Compound, Space group, Functional, Remark, Result
RhCo, "P-6m2, hexagonal", GGA-PBE, -, net magnetic moment 2.33 μB per formula unit
CaCuCl₆, "R-3, rhombohedral", GAM, another spin order may be lower, total spin moment 1.33 μB/formula unit